r²SCAN+U gives MnTi2GeO6 (R3) (T = 300 K) a cutoff frequency for 50% of the phonon heat transport of 66 1/cm and a cutoff frequency for 90% of the phonon heat transport of 264 1/cm.
r2SCAN meta-GGA predicts that Y3RhPt2In2Ge (Amm2) has a L* (CIELAB colour) of 74, a CIELAB red-green coordinate a* of 0.00, a CIELAB b* of -1 and a CIELAB chroma of 1.
revPBE+D3 predicts that cubic GeTe (Fm-3m) has an E_f of -0.11 eV atom⁻¹. When GeTe (R3m) is measured, the formation enthalpy is -33.5 kJ/mol, or -0.174 eV/atom.
HSE06 hybrid DFT gives a neutral uranium vacancy (site 1 of 2) in calcium uranium oxide (Ca3UO6) (R-3) (40-atom host supercell) (remark: doubtful) a calculated max. energy gap near EF of 2.724 eV.
r2SCAN meta-GGA gives NaScSiS4 (P21/m) a distance between the nearest silicon and sulfur atoms of 2.08 Å, a distance between the nearest scandium and sulfur atoms of 2.57 Å and a distance between the nearest sodium and sulfur atoms of 2.84 Å.
r2SCAN meta-GGA gives the (11-20) CaBePH surface (P3m1) a surface energy γ of 0.98 J/m².
HSE06 hybrid DFT predicts that a strontium vacancy in ordered Sr0.75Ca0.25HfO3 (Pm) (on the 1b lattice site at 0.5, 0.5, 0.44) has an E(2+/1+) - E_VBM of 0.48 eV, an E_CBM - E(2+/1+) of 5.43 eV, an E(1-/2-) - E_VBM of 0.95 eV and an E_CBM - E(1-/2-) of 4.96 eV.
r²SCAN+U predicts that radium copper oxide (RaCu2O4) (Fmmm) has a bulk modulus of 63 GPa.
r2SCAN meta-GGA predicts that YSb3O9 (P21/m) has an occupation n_4d per Y atom of 1.1, an occupied Y 4d band centre relative to the VBM of -3.36 eV, an occupation n_5s per Sb atom of 0.7, an occupied Sb 5s band centre relative to the VBM of -8.46 eV, an occupation n_5p per Sb atom of 1.1 and an occupied Sb 5p band centre relative to the VBM of -4.98 eV.
r²SCAN+U+rVV10 predicts that lithium vanadium bromide (LiV2Br8) (C2/m) has an E_f of -0.97 eV atom⁻¹.
r2SCAN meta-GGA predicts that Sr2Au3AlGe4 (P-4m2) has a N(EF) with SOC of 0.26 per eV per atom.
r2SCAN meta-GGA gives potassium thallium oxide (KTlO) (C2/m) an occupation n_2p per O atom of 5.0 and an occupied O 2p band centre relative to the VBM of -1.89 eV.
r²SCAN+U predicts that MgMn2WO6 (P21/c) has a vibrational free energy at 50 K of 64 meV/atom, a vibrational free energy at 100 K of 62 meV/atom, a vibrational free energy at 200 K of 53 meV/atom, a vibrational free energy at 298 K of 35 meV/atom, a vibrational free energy at 600 K of -54 meV/atom and a vibrational free energy at 1000 K of -229 meV/atom.
DFT (PBEsol) predicts that cesium beryllium antimonide (CsBeSb) (P-6m2) (remark: doubtful) has an average electronic part of the relative permittivity of 8.288 and an orientationally averaged refractive index in the long-wavelength limit of 2.879.
r²SCAN+rVV10 with HSE06 band edges predicts that antisite tellurium on the selenium sublattice in ordered CdTe0.5Se0.5 (P-4m2) (at the chemical potential limit most favorable to the defect) has a formation energy at the VBM for charge state 0 of -0.01 eV.
r2SCAN meta-GGA gives Ag3CuAl4Te8 (P-4) an atomic volume of 29.8 Å³/atom.